Calculated properties

PET-OMat-S (machine-learned potential) run on Pb3ZrTi2O9 in Pmm2 finished: unit cell volume (15 atoms) = 214.5 Å³, volume per atom = 14.30 Å³